| Formula | Symmetry | Case | Method | Median mean free path of heat carriers [nm] | Thermal-conductivity-weighted median phonon group velocity [km/s] | Median lifetime of heat-carrying phonons [ps] |
|---|---|---|---|---|---|---|
| Zn₂CrV₃O₈ | R3̄ | at 600 K | r2SCAN+U | 53 | 3.6 | 14 |
| Na2ZnCl4 | Pnma | at 300 K | r²SCAN | 14 | 1.7 | 7.1 |
| beryllium phosphide | P4₂/nmc | at 300 K | r²SCAN | 53 | 4.7 | 9.9 |
| yttrium oxytungstate | P2₁2₁2₁ | at 600 K | r²SCAN | 21 | 2.8 | 6.6 |